Ta<sub>2</sub>V<sub>3</sub>Cr (space group R-3m, rhombohedral) by r²SCAN -> density of states at the Fermi level with spin-orbit coupling 0.46 per eV per atom, cohesive energy per atom with spin-orbit coupling (SOC) 5.54 eV atom⁻¹
Ti3Pt4 (space group R-3) by r²SCAN -> density of states at the Fermi level with spin-orbit coupling 0.67 per eV per atom, cohesive energy per atom with spin-orbit coupling (SOC) 5.88 eV atom⁻¹
Ge<sub>2</sub>Te<sub>3</sub> (space group P-31m, trigonal) by r2SCAN+rVV10 -> density of states at the Fermi level with spin-orbit coupling 0.39 per eV per atom
Cs<sub>2</sub>Tl<sub>3</sub>OsO<sub>6</sub> (space group C2/m, monoclinic) by r²SCAN -> density of states at the Fermi level with spin-orbit coupling 0.20 per eV per atom
Ta6FeSn2 (space group P-62m) by r²SCAN -> density of states at the Fermi level with spin-orbit coupling 0.56 per eV per atom
Ge2Te2Se (space group Cmc21) by r2SCAN+rVV10 -> density of states at the Fermi level with spin-orbit coupling 0.45 per eV per atom
SrNiIrZn (space group R3m) by r²SCAN -> density of states at the Fermi level with spin-orbit coupling 0.55 per eV per atom
Hf2FeIr (space group Fm-3m) by r²SCAN -> density of states at the Fermi level with spin-orbit coupling 0.35 per eV per atom, cohesive energy per atom with spin-orbit coupling (SOC) 6.42 eV atom⁻¹
TlAgMnBr<sub>5</sub> (space group C2/c, monoclinic) by r2SCAN+U+rVV10 -> density of states at the Fermi level with spin-orbit coupling 0.30 per eV per atom
Zr<sub>4</sub>PtAl (space group I422, tetragonal) by r²SCAN -> density of states at the Fermi level with spin-orbit coupling 0.81 per eV per atom, cohesive energy per atom with spin-orbit coupling (SOC) 5.77 eV atom⁻¹
PdGeTe<sub>4</sub> (space group P2/m, monoclinic) by r2SCAN+rVV10 -> density of states at the Fermi level with spin-orbit coupling 0.43 per eV per atom
TaMn<sub>3</sub>Pt<sub>12</sub> (space group P4/mmm, tetragonal) by r²SCAN -> density of states at the Fermi level with spin-orbit coupling 0.64 per eV per atom, cohesive energy per atom with spin-orbit coupling (SOC) 5.51 eV atom⁻¹
Ti<sub>3</sub>Ir<sub>4</sub>Al (space group Pmma, orthorhombic) by r²SCAN -> density of states at the Fermi level with spin-orbit coupling 0.73 per eV per atom, cohesive energy per atom with spin-orbit coupling (SOC) 6.32 eV atom⁻¹
ScAg<sub>3</sub>Au (space group Cm, monoclinic) by r²SCAN -> density of states at the Fermi level with spin-orbit coupling 0.33 per eV per atom
Mg<sub>6</sub>Ni<sub>2</sub>Sn (space group Immm, orthorhombic) by r²SCAN -> density of states at the Fermi level with spin-orbit coupling 0.42 per eV per atom
Nb<sub>12</sub>Ga<sub>3</sub>Sn (space group Pmmm, orthorhombic) by r²SCAN -> density of states at the Fermi level with spin-orbit coupling 1.34 per eV per atom